Within r2SCAN, hcp Ir (P63/mmc) is found to have an unscreened intraband plasma energy of 9.51 eV, a localized surface plasmon resonance quality factor −ε_1/ε_2 at 633 nm of 0.24, an α_s (opaque sample) of 25 %, a luminous transmittance T_lum for a 10 nm thin film of 11 % and an average imaginary part of the interband relative permittivity (800–2500 nm) of 41.
Within r2SCAN, MnFeCo2 (P4/mmm) is found to have an unscreened intraband plasma energy of 4.47 eV, a lowest plasmon frequency of 7.48 eV, an α_s (opaque sample) of 44 %, a luminous transmittance T_lum for a 10 nm thin film of 19 %, a spectral width of the hyperbolic regime of 0.00 eV and an average imaginary part of the interband relative permittivity (800–2500 nm) of 27.
Zn2Ga4Al5 (P-1) was studied in r2SCAN, where its unscreened intraband plasma energy equals 8.41 eV, its lowest unscreened intraband plasma energy over electric-field directions equals 7.79 eV, its lowest plasmon frequency equals 14.51 eV, its localized surface plasmon resonance quality factor −ε_1/ε_2 at 633 nm equals 1.8, its α_s (opaque sample) equals 11 % and its luminous transmittance T_lum for a 10 nm thin film equals 8 %.
Zn6InGa2 (P4/mmm) was studied in r2SCAN, where its unscreened intraband plasma energy equals 8.62 eV, its lowest unscreened intraband plasma energy over electric-field directions equals 8.30 eV, its lowest plasmon frequency equals 12.37 eV, its localized surface plasmon resonance quality factor −ε_1/ε_2 at 633 nm equals 1.4, its α_s (opaque sample) equals 15 % and its luminous transmittance T_lum for a 10 nm thin film equals 13 %.
HfNb4Ir5 (P4/mmm) was studied in r2SCAN, where its unscreened intraband plasma energy equals 6.95 eV, its lowest unscreened intraband plasma energy over electric-field directions equals 6.47 eV, its lowest plasmon frequency equals 13.27 eV, its α_s (opaque sample) equals 38 %, its luminous transmittance T_lum for a 10 nm thin film equals 14 % and its spectral width of the hyperbolic regime equals 0.00 eV.
TlCu6O8Br (Fm-3m) was studied in r2SCAN, where its unscreened intraband plasma energy equals 1.33 eV, its α_s (opaque sample) equals 70 %, its luminous transmittance T_lum for a 10 nm thin film equals 50 % and its average imaginary part of the interband relative permittivity (800–2500 nm) equals 7.1.
Zn2Ga2Sn (I4/mmm) was studied in r2SCAN, where its unscreened intraband plasma energy equals 8.80 eV, its lowest unscreened intraband plasma energy over electric-field directions equals 6.80 eV, its lowest plasmon frequency equals 13.27 eV, its localized surface plasmon resonance quality factor −ε_1/ε_2 at 633 nm equals 1.3, its α_s (opaque sample) equals 15 % and its luminous transmittance T_lum for a 10 nm thin film equals 9 %.
Within r2SCAN, Y2Mn2C3 (C2/m) is found to have an unscreened intraband plasma energy of 2.88 eV, a lowest unscreened intraband plasma energy over electric-field directions of 1.70 eV, a lowest plasmon frequency of 17.23 eV, an α_s (opaque sample) of 51 %, a luminous transmittance T_lum for a 10 nm thin film of 31 % and a spectral width of the hyperbolic regime of 0.00 eV.
V2CoGa (P4/mmm) was studied in r2SCAN, where its unscreened intraband plasma energy equals 3.96 eV, its lowest unscreened intraband plasma energy over electric-field directions equals 3.86 eV, its lowest plasmon frequency equals 17.67 eV, its α_s (opaque sample) equals 40 %, its luminous transmittance T_lum for a 10 nm thin film equals 19 % and its spectral width of the hyperbolic regime equals 0.00 eV.
Within r2SCAN, Ta4Rh5Ir (P-1) is found to have an unscreened intraband plasma energy of 3.34 eV, a lowest unscreened intraband plasma energy over electric-field directions of 2.99 eV, an α_s (opaque sample) of 40 %, a luminous transmittance T_lum for a 10 nm thin film of 15 %, a spectral width of the hyperbolic regime of 0.00 eV and an average imaginary part of the interband relative permittivity (800–2500 nm) of 48.
SrCu3As2 (C2/m) was studied in r2SCAN, where its unscreened intraband plasma energy equals 3.21 eV, its lowest unscreened intraband plasma energy over electric-field directions equals 2.06 eV, its lowest plasmon frequency equals 14.66 eV, its α_s (opaque sample) equals 56 %, its luminous transmittance T_lum for a 10 nm thin film equals 32 % and its spectral width of the hyperbolic regime equals 0.00 eV.
Ca2Ni4Ge3 (Cmce) was studied in r2SCAN, where its unscreened intraband plasma energy equals 3.58 eV, its lowest unscreened intraband plasma energy over electric-field directions equals 3.33 eV, its lowest plasmon frequency equals 15.64 eV, its localized surface plasmon resonance quality factor −ε_1/ε_2 at 633 nm equals 0.43, its α_s (opaque sample) equals 39 % and its luminous transmittance T_lum for a 10 nm thin film equals 36 %.
LaNiZnAl (R3m) was studied in r2SCAN, where its unscreened intraband plasma energy equals 3.89 eV, its lowest unscreened intraband plasma energy over electric-field directions equals 3.01 eV, its lowest plasmon frequency equals 12.78 eV, its localized surface plasmon resonance quality factor −ε_1/ε_2 at 633 nm equals 0.35, its α_s (opaque sample) equals 40 % and its luminous transmittance T_lum for a 10 nm thin film equals 33 %.
Within r2SCAN, Sr3Mg7Zn4 (C2/m) is found to have an unscreened intraband plasma energy of 3.82 eV, a lowest unscreened intraband plasma energy over electric-field directions of 3.19 eV, a lowest plasmon frequency of 10.66 eV, a localized surface plasmon resonance quality factor −ε_1/ε_2 at 633 nm of 1.3, an α_s (opaque sample) of 25 % and a luminous transmittance T_lum for a 10 nm thin film of 35 %.
La2Zn2Sn (Cmmm) was studied in r2SCAN, where its unscreened intraband plasma energy equals 3.55 eV, its lowest unscreened intraband plasma energy over electric-field directions equals 3.46 eV, its lowest plasmon frequency equals 12.54 eV, its localized surface plasmon resonance quality factor −ε_1/ε_2 at 633 nm equals 0.02, its α_s (opaque sample) equals 43 % and its luminous transmittance T_lum for a 10 nm thin film equals 28 %.
Within r2SCAN, Zr3Zn4 (I4/mmm) is found to have an unscreened intraband plasma energy of 4.32 eV, a lowest unscreened intraband plasma energy over electric-field directions of 2.65 eV, a lowest plasmon frequency of 15.38 eV, a localized surface plasmon resonance quality factor −ε_1/ε_2 at 633 nm of 0.00, an α_s (opaque sample) of 40 % and a luminous transmittance T_lum for a 10 nm thin film of 23 %.
Within r²SCAN+rVV10, La6P5F (C2/m) is found to have an unscreened intraband plasma energy of 3.36 eV, a lowest plasmon frequency of 1.22 eV, an above-plasmon transparency window width of 0.32 eV, an α_s (opaque sample) of 65 %, a luminous transmittance T_lum for a 10 nm thin film of 53 % and a spectral width of the hyperbolic regime of 0.00 eV.
Within r2SCAN, TaW2Mo (Pmmm) is found to have an unscreened intraband plasma energy of 6.97 eV, a lowest unscreened intraband plasma energy over electric-field directions of 6.75 eV, a lowest plasmon frequency of 15.38 eV, a localized surface plasmon resonance quality factor −ε_1/ε_2 at 633 nm of 0.10, an α_s (opaque sample) of 36 % and a luminous transmittance T_lum for a 10 nm thin film of 20 %.
CaScSe2 (P4/nmm) was studied in r2SCAN, where its unscreened intraband plasma energy equals 3.20 eV, its lowest unscreened intraband plasma energy over electric-field directions equals 0.81 eV, its lowest plasmon frequency equals 1.69 eV, its above-plasmon transparency window width equals 0.00 eV, its α_s (opaque sample) equals 61 % and its luminous transmittance T_lum for a 10 nm thin film equals 87 %.
Within r2SCAN, HfRhGe (Pnma) is found to have an unscreened intraband plasma energy of 3.03 eV, a lowest unscreened intraband plasma energy over electric-field directions of 2.66 eV, a lowest plasmon frequency of 20.32 eV, an α_s (opaque sample) of 49 %, a luminous transmittance T_lum for a 10 nm thin film of 25 % and a spectral width of the hyperbolic regime of 0.00 eV.
Mg4Ni5Sb4 (R3m) was studied in r2SCAN, where its unscreened intraband plasma energy equals 4.40 eV, its lowest unscreened intraband plasma energy over electric-field directions equals 3.40 eV, its lowest plasmon frequency equals 15.93 eV, its α_s (opaque sample) equals 48 %, its luminous transmittance T_lum for a 10 nm thin film equals 50 % and its spectral width of the hyperbolic regime equals 0.00 eV.
Fe2CrAl (P4/mmm) was studied in r2SCAN, where its unscreened intraband plasma energy equals 3.28 eV, its lowest plasmon frequency equals 17.42 eV, its α_s (opaque sample) equals 42 %, its luminous transmittance T_lum for a 10 nm thin film equals 16 %, its spectral width of the hyperbolic regime equals 0.00 eV and its average imaginary part of the interband relative permittivity (800–2500 nm) equals 41.
Sc6Ag5Bi (Immm) was studied in r2SCAN, where its unscreened intraband plasma energy equals 3.05 eV, its lowest unscreened intraband plasma energy over electric-field directions equals 2.70 eV, its lowest plasmon frequency equals 11.80 eV, its α_s (opaque sample) equals 49 %, its luminous transmittance T_lum for a 10 nm thin film equals 38 % and its spectral width of the hyperbolic regime equals 0.00 eV.
LaZn9Ga3 (C2/m) was studied in r2SCAN, where its unscreened intraband plasma energy equals 5.43 eV, its lowest unscreened intraband plasma energy over electric-field directions equals 4.62 eV, its lowest plasmon frequency equals 12.76 eV, its localized surface plasmon resonance quality factor −ε_1/ε_2 at 633 nm equals 0.63, its α_s (opaque sample) equals 25 % and its luminous transmittance T_lum for a 10 nm thin film equals 11 %.